First-principles data

compound & space group & theory & result \\
\hline
Na2LiSb & P63/mmc & r2SCAN+rVV10 & in-plane (ab) hole effective mass 0.64 m₀; m_h* along c 9.8 m₀ \\
rhombohedral MgSe2 & R-3m, rhombohedral & r²SCAN & in-plane (ab) hole effective mass 0.60 m₀; m_h* along c 0.55 m₀ \\
monoclinic As2InNaSr & C2/m, monoclinic & r2SCAN+rVV10 & hole effective mass along b 0.17 m₀; hole effective mass at 6° from the normal to the ab plane 0.97 m₀; hole mass 6° off the a-axis 9.1 m₀ \\
triclinic C19H14O3 & P-1, triclinic & r2SCAN+rVV10 & hole mass 19° off the a-axis 2.4 m₀; hole mass m_h at 7° off the b-axis 4.7 m₀; hole effective mass m_h* normal to the (001) plane 39 m₀ \\
monoclinic BaCuF6Pd & C2, monoclinic & r²SCAN & hole mass 15° off the a-axis 46 m₀ \\
triclinic F6Hg2Tc & P-1, triclinic & r²SCAN & effective hole mass 8° away from the [111] direction 1.8 m₀; hole mass 19° off the a-axis 8.8 m₀ \\
triclinic C12H10Br2N2Zn & P-1, triclinic & r2SCAN+rVV10 & m_h* along [1−1−1] 1.6 m₀; effective hole mass 25° away from the [111] direction 3.1 m₀; effective hole mass 10° away from the [01−1] direction 40 m₀ \\
YNi2PaO6 & P21/c & r2SCAN+U & hole effective mass along b 3.3 m₀; effective hole mass 21° away from the [101] direction 5.4 m₀; effective hole mass 16° away from the [10−1] direction 7.3 m₀ \\
monoclinic NSSn & P21/c, monoclinic & r2SCAN+rVV10 & hole effective mass along b 0.17 m₀; m_h* along c 0.21 m₀; effective hole mass m_h along the reciprocal axis a* 6.8 m₀ \\
tetragonal BaCs2O4 & I-42d, tetragonal & r²SCAN & in-plane (ab) hole effective mass 29 m₀; m_h* along c 4.7 m₀ \\
monoclinic C12H10Cl2N2S2 & Cc, monoclinic & r2SCAN+rVV10 & hole mass 10° off the a-axis 3.4 m₀; hole effective mass at 10° from the normal to the ab plane 7.0 m₀ \\
triclinic HO3PoRb & P-1, triclinic & r²SCAN & hole effective mass at 7° from the normal to the ab plane 1.4 m₀; hole mass m_h at 19° off the b-axis 2.4 m₀; hole mass 21° off the a-axis 5.7 m₀ \\
Ca5In2Sb6 & Pbam & r2SCAN+rVV10 & m_h* along c 0.17 m₀; hole effective mass along b 1.1 m₀; hole effective mass along [100] 3.0 m₀ \\
orthorhombic titanium(III) oxyfluoride & Pmmn, orthorhombic & r2SCAN+U+rVV10 & hole effective mass along [100] 6.0 m₀; hole effective mass along b 9.0 m₀ \\
orthorhombic AlCrS3 & Pnma, orthorhombic & r²SCAN & hole effective mass along b 0.97 m₀; hole effective mass along [100] 6.4 m₀; m_h* along c 30 m₀ \\
monoclinic C12H14Cl2I4N2Pb & P21/c, monoclinic & r2SCAN+rVV10 & m_h* along c 0.49 m₀; hole effective mass along b 0.53 m₀ \\
orthorhombic C7H5CuN3O2 & Pnma, orthorhombic & r2SCAN+rVV10 & hole effective mass along b 5.1 m₀; m_h* along c 19 m₀; hole effective mass along [100] 25 m₀ \\
tetragonal KMg2P2Rb & P4mm, tetragonal & r2SCAN+rVV10 & in-plane (ab) hole effective mass 0.65 m₀; m_h* along c 6.6 m₀ \\
orthorhombic C4H8N2O2 & Pbca, orthorhombic & r2SCAN+rVV10 & m_h* along c 1.8 m₀; hole effective mass along [100] 2.3 m₀; hole effective mass along b 4.1 m₀ \\
monoclinic Ag5F12Mn2 & C2/m, monoclinic & r2SCAN+U & hole effective mass along b 1.4 m₀; hole effective mass along [100] 2.5 m₀ \\
monoclinic Ag4F7Rh & C2/m, monoclinic & r²SCAN & hole effective mass along b 2.3 m₀; effective hole mass 22° away from the [101] direction 7.1 m₀; effective hole mass 30° away from the [10−1] direction 9.7 m₀ \\
monoclinic HgO6RhTe & C2/c, monoclinic & r²SCAN & effective hole mass 30° away from the [10−1] direction 0.59 m₀; effective hole mass 4° away from the [101] direction 3.0 m₀; hole effective mass along b 8.2 m₀ \\
trigonal MoS2Se4W2 & P3m1, trigonal & r2SCAN+rVV10 & in-plane (ab) hole effective mass 0.83 m₀; m_h* along c 1.1 m₀ \\
Sr2CrPuO6 & P-1 & r2SCAN+U & effective hole mass 16° away from the [110] direction 5.2 m₀; effective hole mass 17° away from the [1−10] direction 5.7 m₀ \\
monoclinic F10SrZr2 & C2/c, monoclinic & r²SCAN & hole effective mass at 9° from the c axis 7.3 m₀; hole effective mass along b 31 m₀; m_h at 9° to the (100) plane normal 47 m₀ \\
monoclinic Br2F2FeTl2 & C2/m, monoclinic & r2SCAN+U+rVV10 & hole effective mass along b 4.3 m₀ \\
monoclinic C13H12N4O3S & P21/m, monoclinic & r2SCAN+rVV10 & hole effective mass along b 1.9 m₀; m_h* along c 2.5 m₀ \\
triclinic C20H13BrO5 & P-1, triclinic & r2SCAN+rVV10 & effective hole mass 25° away from the [10−1] direction 4.4 m₀; effective hole mass 12° away from the [111] direction 9.0 m₀; effective hole mass 12° away from the [1−11] direction 17 m₀ \\
trigonal Ac2F2SSe & P-3m1, trigonal & r²SCAN & in-plane (ab) hole effective mass 1.3 m₀; m_h* along c 0.66 m₀ \\
MgHgSe2 & Cm & r2SCAN+rVV10 & hole effective mass at 2° from the normal to the ab plane 0.45 m₀; hole effective mass along b 1.4 m₀; hole mass 2° off the a-axis 2.3 m₀ \\
rhombohedral C2H3O3PPb & R-3, rhombohedral & r2SCAN+rVV10 & in-plane (ab) hole effective mass 5.3 m₀; m_h* along c 1.9 m₀ \\
orthorhombic Cd2K4PbSn & Amm2, orthorhombic & r²SCAN & hole effective mass along b 0.40 m₀; hole effective mass along [100] 0.81 m₀; m_h* along c 2.2 m₀ \\